Computed values

ordered Co₃Ga₂Sn₁.₅Ge₀.₅ (No. 5) was studied in HSE06 (remark: doubtful: it includes the strain energy of another functional's geometry), where its enthalpy of mixing ΔH_mix from the Immm end members Co₃Ga₂Ge₂ and Co₃Ga₂Sn₂ equals -14.71 meV atom⁻¹.